With r2SCAN+rVV10, we obtain for C₂₀H₁₄Br₂ [P2₁/c] a hole band mass in a direction inclined at 4° to [100] of 1.3 m0, a m* of holes at 4° from the normal to (001) of 7.1 m0 and an effective mass of holes in the b direction of 7.5 m0.
Calculations on LuMg2 [P4/nmm] with r²SCAN yield a shear modulus of 31 GPa and a modulus of elasticity in tension of 76 GPa.
Calculations on AgSc₂Se [Cmcm] with r²SCAN yield a DOS at the Fermi level of 0.52 per eV per atom.
Calculations on TlF3 [Pnma] with r²SCAN yield a mass-specific isochoric heat capacity at 298 K of 0.336 J g⁻¹ K⁻¹.
Calculations on the (112̄4) facet of AlSrIO₆ [P3̄1c] with r²SCAN yield a surface energy per unit area of 1.14 J/m2.
Calculations on Tb incorporated on the Zn sublattice in ordered ZnGe₀.₅Si₀.₅P₂ [I4̄] (Wyckoff position 2c at (0, 0.5, 0.25)) with r2SCAN with HSE06 band edges (remark: 4f levels left out) yield a (1+/0) CTL above the VBM of 1.70 eV and a (1+/0) CTL below the CBM of 0.19 eV.
With AM05, we obtain for Hf4N3 [C2/m] a density of electronic states g(E) within roughly 0.2 eV on either side of the Fermi level of 0.345 states/eV per atom.
Calculations on Pt₄Ni₃Sb [I4/mmm] with r2SCAN + spin-orbit coupling yield a spin contribution to the magnetization of 0.31 T.
Calculations on ScK₃Cl₆ [P2₁/c] with r²SCAN yield a r2SCAN gap without SOC of 4.44 eV.
Calculations on SrMg8Ga4 [I4/mmm] with BEEF-vdW yield a heat of formation of -0.16 eV atom⁻¹.
Calculations on CaAlO(BO3) [Ccc2] with r²SCAN yield a root-mean-square displacement of boron atoms along a at 298 K of 0.084 Å, an rms displacement of B along the b axis at 298 K of 0.092 Å, a u_rms,∥c(B, 298 K) of 0.089 Å, a root-mean-square displacement of oxygen atoms along a at 298 K of 0.103 Å, an rms displacement of O along the b axis at 298 K of 0.108 Å and a u_rms,∥c(O, 298 K) of 0.093 Å.
With r²SCAN, we obtain for SnPt₂Mg₆ [Immm] a PDOS(E_F) of platinum 5d orbitals per eV per atom of Pt of 0.16, a PDOS(E_F) of tin 5s orbitals per eV per atom of Sn of 0.058 and a PDOS(E_F) of tin 5p orbitals per eV per atom of Sn of 0.54.
Calculations on ScPt(110) (Pm3̄m) on top of TiGe₂(111) (Fddd) with r2SCAN+rVV10 yield a separation work of 2.19 J/m2, a minimum interfacial distance of 2.51 Å and a work function of ScPt minus that of TiGe₂ of -0.76 eV.
Calculations on CuSr₂Ge₂Si [Fmmm] with r²SCAN (remark: metallic, and in good metals electrons carry most of the heat) yield a B/G of 1.26, a v_l of 5.08 km s⁻¹, a shear-wave speed c_s of 3.16 km s⁻¹, a Debye-averaged speed of sound of 3.48 km s⁻¹, a Debye temp. of 362 K and a minimum lattice thermal conductivity κ_min of 0.77 W/mK.
With r²SCAN, we obtain for Y4Fe3B6 [C2/m] (remark: without LO-TO splitting) a top zone-centre optical mode of 841 cm⁻¹.
With r²SCAN, we obtain for Au₃MgCa₂Ge₄ [P4̄m2] a PDOS(E_F) of calcium 3d orbitals per eV per atom of Ca of 0.19, a PDOS(E_F) of gold 5d orbitals per eV per atom of Au of 0.12, a PDOS(E_F) of germanium 4s orbitals per eV per atom of Ge of 0.047 and a PDOS(E_F) of germanium 4p orbitals per eV per atom of Ge of 0.45.